Simulation summary

## tetragonal MgPbSSe [P4̄m2, tetragonal], lattice fixed to that of CdMgSSe
HSE06 hybrid DFT results
theoretical minimum direct band gap: 0.709 eV

## triclinic C₁₉H₁₈ClNO [P1̄, triclinic]
r2SCAN meta-GGA results
r2SCAN band gap without spin-orbit coupling: 2.96 eV

## 4H-silicon carbide [P6₃mc, hexagonal], V_Si–V_Si center
r2SCAN meta-GGA results
remark: v_Si–v_Si(-4) can rearrange into a lower defect; v_Si–v_Si(-4) may not be converged; v_Si can rearrange into a lower defect
pair binding energy for (V_Si–V_Si)[-4] formed from V_Si[-2] + V_Si[-2] (positive = bound): -1.39 eV

## Ga2Hf2O7 [C2/m]
HSE06 hybrid DFT results
V/N: 12.5 Å^3/atom